Calculated properties

Formula, Symmetry, Theory, Remark, Calculated E_gap [eV]
LaNdZr2O7, Imma, HSE, 4f levels left out, 5.33